First-principles data

r2SCAN meta-GGA predicts that trigonal Sc2CuGa3 in P3m1, trigonal has a formation energy from the elements of -0.6 eV atom⁻¹.
SevenNet-l3i5 (machine-learned potential) gives monoclinic pentalithium aluminate (Li5AlO4) in P2/m, monoclinic a lowest zone-center optical phonon frequency (negative if imaginary) of 190.3 1/cm.
r2SCAN meta-GGA gives monoclinic LiU2PuS4 in P2/m, monoclinic an abs(m_spin) on U (SOC) of 2.24 μB and an abs(m_spin) on Pu (SOC) of 4.68 μB.
r2SCAN meta-GGA predicts that tetragonal LaCuGa3 in I4mm, tetragonal (ε = +2% along [110], all other strain components zero) has a DOS near EF (about ±0.2 eV) of 0.322 states/eV per atom, an E_strained − E_unstrained of 3.312 meV per atom and a stress along the uniaxial loading direction (positive for tension) of 2.756 GPa.
r2SCAN meta-GGA gives monoclinic KNiTc2O8 in C2/m, monoclinic a Curie temperature TC of 134 K, a mean-field critical temperature of 255 K, a Weiss constant θ of 255 K and a magnon bandwidth of 228 meV.
r2SCAN meta-GGA predicts that nickel-tantalum-phosphorus glass (76 at.% Ni, 10 at.% Ta and 14 at.% P) (remark: a learned potential made the glass) has a mass density ρm of 9.779 g/cm³ and a formation energy per atom of -0.252 eV atom⁻¹.
r2SCAN meta-GGA predicts that monoclinic Sr2AuGa in P2_1/m, monoclinic has a real permittivity ε′ at 633 nm of -4.3 and an imaginary part of the dielectric function at 633 nm of 8.5.
r2SCAN meta-GGA predicts that monoclinic KRbLaSbSe4 in P2/m, monoclinic has a lowest zone-center optical phonon frequency (negative if imaginary) of -62.69 1/cm, a mean electronic dielectric constant ε∞ of 6.567 and a zero-frequency electronic refractive index (directional average) of 2.562.
HSE06 hybrid DFT gives monoclinic ZrTa3N6 in P2_1/m, monoclinic a calculated fundamental gap including spin–orbit effects of 0.00 eV.
HSE06 hybrid DFT predicts that a random solid solution of Al3.5Ru0.5C3 in R-3m, rhombohedral has a calculated band-gap energy of 0.6 eV.
r2SCAN meta-GGA predicts that orthorhombic Zr2Zn3Ga3 in Pmmm, orthorhombic has a phonon cutoff energy of 32 meV.
r2SCAN+rVV10 predicts that Tl3AsS3 in R3m has a shear modulus of 9.7 GPa, an E-modulus of 25.9 GPa, a Poisson's ratio σ of 0.33, a mass per unit volume of 7.04 g/cm³, a bulk modulus B of 25.9 GPa and an elastic anisotropy index Aᵁ of 0.17. In the lab, it shows a density of 7.18 g/cm³ (ellisite, calculated from X-ray cell).
r2SCAN with HSE06 band edges gives an O-on-N antisite in orthorhombic Sr2PO3N in Pnma, orthorhombic (remark: further charges may be stable) a transition level ε(-/+) measured from the VBM of 3.77 eV and a transition level ε(-/+) measured down from the CBM of 1.48 eV.
r2SCAN+rVV10 with HSE06 band edges predicts that Li replacing Hg in monoclinic Cu2HgSiTe3Se in Cm, monoclinic (under the most favorable growth conditions for the defect) has a formation energy at the VBM for charge state 0 of 0.55 eV and a formation energy at the VBM for charge state -1 of 0.57 eV.
PET-MAD-S 1.6 (machine-learned potential) predicts that triclinic ZnInGaSe2STe in P1, triclinic has a lowest zone-center optical phonon frequency (negative if imaginary) of 66.04 1/cm.
r2SCAN meta-GGA predicts that orthorhombic Sc12Co5Al in Immm, orthorhombic has a magnetic moment per atom of 0.0 μ_B/atom.